{"compound": "monoclinic ZnCaP", "space_group": "C2/m", "method": "HSE", "conventional cell volume (12 atoms) [Å³]": 257.2}
{"compound": "tetragonal Hg₃La₂Ba", "space_group": "P4/mmm", "method": "r²SCAN", "conventional cell volume [Å³]": 189.8, "number of formula units Z": 1}
{"compound": "NaCl-type thorium monocarbide", "method": "rev-vdW-DF2", "conventional cell volume (Z = 4) [Å³]": 151.6}
{"compound": "tetragonal CuGdSi", "space_group": "P4/nmm", "method": "r²SCAN", "conventional cell volume [Å³]": 111.7, "number of atoms in the cell": 6}
{"compound": "monoclinic Ir₂CoMn", "space_group": "C2/m", "method": "r²SCAN", "conventional cell volume (Z = 8) [Å³]": 425.0, "volume per atom [Å³]": 13.28}
{"compound": "monoclinic ordered Ba₁.₅Sr₀.₅Ag₂Se₃", "space_group": "Cm", "method": "r²SCAN", "conventional cell volume (28 atoms) [Å³]": 782.2}
{"compound": "Mg2NiCu3", "space_group": "R-3m", "method": "r²SCAN", "conventional cell volume (hexagonal axes) [Å³]": 246.7, "number of formula units Z": 3, "volume per atom [Å³]": 13.71}
{"compound": "Sc2Cu5Al5", "space_group": "Pmmm", "method": "r²SCAN", "conventional cell volume [Å³]": 181.8, "number of atoms in the cell": 12, "volume per atom [Å³]": 15.15}